Simulation summary

- Ba8RhPtAg2 (space group P2/m): DFT-r2SCAN EFG tensor eigenvalue Vzz for Rh -3.25 ×10²¹ V/m², EFG asymmetry parameter η at the Rh site 0.38, EFG tensor eigenvalue Vzz for Ag 2.74 ×10²¹ V/m², EFG asymmetry parameter η at the Ag site 0.59
- CuSeS (space group Pmn2_1): DFT-r2SCAN EFG tensor eigenvalue Vzz for Cu -1.09 ×10²¹ V/m², EFG asymmetry parameter η at the Cu site 0.25, Cu quadrupolar coupling magnitude 5.81 MHz, highest zero-field quadrupole resonance frequency of the Cu nuclei 2.93 MHz, EFG tensor eigenvalue Vzz for Se 42.1 ×10²¹ V/m², EFG asymmetry parameter η at the Se site 0.14
- Rb2GeTeSeS (space group C2/m): r2SCAN+rVV10 EFG tensor eigenvalue Vzz for Se 38.3 ×10²¹ V/m², EFG asymmetry parameter η at the Se site 0.12, EFG tensor eigenvalue Vzz for S -15.0 ×10²¹ V/m², EFG asymmetry parameter η at the S site 0.43, S quadrupolar coupling magnitude 25.1 MHz, highest zero-field quadrupole resonance frequency of the S nuclei 12.9 MHz
- C14H8N6O4Pb (space group P2_12_12): r2SCAN+rVV10 EFG tensor eigenvalue Vzz for Pb 7.91 ×10²¹ V/m², EFG asymmetry parameter η at the Pb site 0.96
- Cu2PtO5 (space group C2/c): r2SCAN+U EFG tensor eigenvalue Vzz for Cu 16.0 ×10²¹ V/m², EFG asymmetry parameter η at the Cu site 0.98, Cu quadrupolar coupling magnitude 85.2 MHz, highest zero-field quadrupole resonance frequency of the Cu nuclei 49.0 MHz
- CrRhAl5 (space group P4/mmm): DFT-r2SCAN EFG tensor eigenvalue Vzz for Rh 2.66 ×10²¹ V/m², EFG asymmetry parameter η at the Rh site 0.00
- TlZnMoF6 (space group Imma): r2SCAN+U EFG tensor eigenvalue Vzz for Mo -3.78 ×10²¹ V/m², EFG asymmetry parameter η at the Mo site 0.61, Mo quadrupolar coupling magnitude 2.01 MHz, highest zero-field quadrupole resonance frequency of the Mo nuclei 0.567 MHz
- AgSbSe2 (space group R-3m): DFT-r2SCAN EFG tensor eigenvalue Vzz for Se 0.35 ×10²¹ V/m², EFG asymmetry parameter η at the Se site 0.00
- Na2MgThTe4 (space group P2/m): r2SCAN+rVV10 EFG tensor eigenvalue Vzz for Mg 0.54 ×10²¹ V/m², EFG asymmetry parameter η at the Mg site 0.31, Mg quadrupolar coupling magnitude 2.59 MHz, highest zero-field quadrupole resonance frequency of the Mg nuclei 0.764 MHz, EFG tensor eigenvalue Vzz for Th -9.22 ×10²¹ V/m², EFG asymmetry parameter η at the Th site 0.26
- Zr4BBr6 (space group Pbam): r2SCAN+rVV10 EFG tensor eigenvalue Vzz for B -0.25 ×10²¹ V/m², EFG asymmetry parameter η at the B site 0.96, B quadrupolar coupling magnitude 0.241 MHz, highest zero-field quadrupole resonance frequency of the B nuclei 0.138 MHz
- Zr5Ni4P4 (space group I4/m): DFT-r2SCAN EFG tensor eigenvalue Vzz for Ni 2.35 ×10²¹ V/m², EFG asymmetry parameter η at the Ni site 0.18, Ni quadrupolar coupling magnitude 9.21 MHz, highest zero-field quadrupole resonance frequency of the Ni nuclei 4.63 MHz, EFG tensor eigenvalue Vzz for P 1.26 ×10²¹ V/m², EFG asymmetry parameter η at the P site 0.84
- Sc2MgTiO (space group P4/mmm): DFT-r2SCAN EFG tensor eigenvalue Vzz for O 0.98 ×10²¹ V/m², EFG asymmetry parameter η at the O site 0.00, O quadrupolar coupling magnitude 0.606 MHz, highest zero-field quadrupole resonance frequency of the O nuclei 0.182 MHz